Computed values

* M'-type yttrium tantalate: r²SCAN volume of the conventional unit cell 147.7 Å³, number of formula units Z 2
* LaPt (No. 63): PET-OMat-S (machine-learned potential) volume of the conventional unit cell (Z = 4) 204.1 Å³
* Al2NP (No. 115): PBEsol volume of the conventional unit cell 59.03 Å³, number of atoms in the cell 4
* CuAlTi2O6 (No. 146): r²SCAN volume of the conventional unit cell (hexagonal axes) 293.3 Å³, number of atoms in the cell 30
* Be2SbI (P3m1): PET-OMat-S+D3(BJ) (machine-learned potential) volume of the conventional unit cell (Z = 1) 95.69 Å³
* BaSrTbBiO6 (No. 216): r²SCAN volume of the conventional unit cell (Z = 4) 631.2 Å³, volume per atom 15.78 Å³
* Zr2AlC MAX phase: PBEsol volume of the conventional unit cell (Z = 2) 135.9 Å³, volume per atom 16.99 Å³
* B2 CaHg: r²SCAN volume of the conventional unit cell 53.20 Å³, number of formula units Z 1, volume per atom 26.60 Å³
* KAg3ZrS4 (No. 215): MS-PBEl volume of the conventional unit cell 252.3 Å³, number of atoms in the cell 9
* CuAu-type NbIr: LAK volume of the conventional unit cell (Z = 1) 32.66 Å³
* ScTaB4 (No. 71): r²SCAN+SOC volume of the conventional unit cell (Z = 2) 112.3 Å³, volume per atom 9.354 Å³
* LiGaPo2 (No. 122): r²SCAN+rVV10 volume of the conventional unit cell (Z = 4) 518.4 Å³, volume per atom 32.40 Å³
* ordered WGe0.5Sn1.5 (No. 8): r²SCAN volume of the conventional unit cell (12 atoms) 221.3 Å³
* NaSn2As3 (No. 36): r²SCAN+rVV10 volume of the conventional unit cell (Z = 4) 690.2 Å³, volume per atom 28.76 Å³
* CaLa2O2F4 (No. 139): r²SCAN+rVV10 volume of the conventional unit cell 272.9 Å³, number of atoms in the cell 18, volume per atom 15.16 Å³
* infinite-layer LaNiO2: LDA volume of the conventional unit cell 49.63 Å³, number of formula units Z 1, volume per atom 12.41 Å³
* La3Sb2Se (Immm): r²SCAN+rVV10 volume of the conventional unit cell (Z = 2) 391.0 Å³
* In3PAsSb (Cm): PBE+D3(BJ) volume of the conventional unit cell (12 atoms) 351.7 Å³
* RbCuSbCl6 (No. 1): r²SCAN+U+rVV10 volume of the conventional unit cell (9 atoms) 238.3 Å³
* KLaCuH5 (No. 40): r²SCAN volume of the conventional unit cell (32 atoms) 460.2 Å³, volume per atom 14.38 Å³
* ScTiIn (No. 63): HISS volume of the conventional unit cell 257.1 Å³, number of formula units Z 4
* Rb3KTc2O8 (P-3m1): r²SCAN volume of the conventional unit cell 275.7 Å³, number of formula units Z 1, volume per atom 19.69 Å³
* GaAlNAs (No. 156): PET-OMat-S (machine-learned potential) volume of the conventional unit cell (4 atoms) 66.04 Å³
* Ta5In3 (P4/mmm): PBE volume of the conventional unit cell (Z = 1) 172.2 Å³